Computed values

Compound	Space group	System	Method	Remark	Result
cubic ZrCu<sub>2</sub>Zn(110) slab	#225	-	r2SCAN	-	r²SCAN adsorption energy E<sub>ads</sub> of molecularly adsorbed H<sub>2</sub>O -1.11 eV
rhombohedral niobium ditelluride	#166	-	r²SCAN+rVV10	-	saturation magnetization 0.001 T; DOS spin polarization at E<sub>F</sub> 3 %
trigonal RbTlPaBr<sub>6</sub>	#163	-	r²SCAN+rVV10	-	rubidium electric field gradient (V<sub>zz</sub>) 1.91 ×10²¹ V/m²; quadrupole asymmetry parameter for rubidium 0.00; unsigned quadrupole coupling constant (QCC) of Rb 6.17 MHz; highest Rb NQR frequency 3.08 MHz; thallium electric field gradient (V<sub>zz</sub>) 6.26 ×10²¹ V/m²; quadrupole asymmetry parameter for thallium 0.00
Na2Li(NH2)3	P42/m	Tb on Na's site, site 2a at 0 0 0, in equilibrium with the phases into which the crystal would decompose	r²SCAN with HSE06 band edges	further charges may be stable	ΔH<sub>f</sub> (E<sub>F</sub> = E<sub>VBM</sub> + E<sub>g</sub>/2) -0.98 eV